FeCo15Ni4 (space group P4/mmm); r2SCAN + SOC; spin magnetisation: 1.80 T